Computed values

Calculations on Mn3Fe2Si3 (10-11) (space group P6_3/mcm) (top layer Mn, then FeSi) with DFT-r2SCAN yield a sphere-integrated magnetic moment of the topmost manganese atoms of 3.68 μ_B and a sphere-integrated magnetic moment of the topmost iron atoms of 2.38 μ_B.

With DFT-r2SCAN, we obtain for Fe3Ga4 (001) (space group C2/m) (top layer 2 Ga, then Fe) a sphere-integrated magnetic moment of the topmost iron atoms of 2.90 μ_B.

Calculations on GdAl (100) (space group Pbcm) (top layer Gd, then Al) with DFT-r2SCAN yield a sphere-integrated magnetic moment of the topmost gadolinium atoms of 7.64 μ_B.

With DFT-r2SCAN, we obtain for the (10-2) surface of CuAlO(AsO4) (space group P21/c) (ending in O over O) a sphere-integrated magnetic moment of the topmost copper atoms of 0.64 μ_B.

Calculations on Gd2Tl (10-10) (space group P6_3/mmc) (top layer a half layer of Gd, then GdTl) with DFT-r2SCAN yield a sphere-integrated magnetic moment of the topmost gadolinium atoms of 7.71 μ_B.

Calculations on α-Sr2VO4 (110) (top layer a half layer of O, then Sr2VO2) with DFT-r2SCAN yield a sphere-integrated magnetic moment of the topmost vanadium atoms of 0.57 μ_B.

With r2SCAN+U, we obtain for CrCl2 (010) (space group Pnnm) (top layer Cl, then Cr) a sphere-integrated magnetic moment of the topmost chromium atoms of 3.42 μ_B.

With r2SCAN+U, we obtain for HoFeO3 (121) (space group Pnma) (top layer O, then 2 O, O and O) (remark: 4f moments left out) a sphere-integrated magnetic moment of the topmost iron atoms of 3.75 μ_B.

With r2SCAN+rVV10, we obtain for RbVP2S7 (001) (space group C2) (top layer a half layer of Rb, then S) a sphere-integrated magnetic moment of the topmost vanadium atoms of 1.69 μ_B.